DFT results

## cubic double perovskite Ba2YNbO6
DFT (r2SCAN) results
density: 6.06 g/cm3
energy above the convex hull of competing phases: -68 meV/atom
atomization energy per atom: 6.56 eV per atom
observed: density = 6.11 g/cm³